{"formula": "Zr8NiPtAlGa", "sg": "#89", "case": "superlattice period 1 + 1", "xc": "r²SCAN", "atomic volume [A^3/atom]": 20.0}
{"formula": "Ca-Rh-Bi compound CaRhBi2", "sg": "#63", "xc": "r²SCAN+rVV10", "atomic volume [A^3/atom]": 24.7}